Computed values

CsCl [Fm-3m], on the lattice of RbCl
functional: HSE06@PBE
calculated minimum direct band gap: 6.264 eV
expt.: unstrained CsCl (Pm-3m): band gap = 8.3 eV

ZnSe [P4/nmm, no. 129]
functional: HSE06+D3
calculated minimum direct band gap: 2.39 eV
crystal density: 5.72 g/cm^3
energy relative to competing phases: 191 meV per atom
expt.: ZnSe (F-43m): density = 5.27 g/cm³ (Irtran 4); ZnSe (sphalerite, F-43m): band gap = 2.58 eV (at Γ)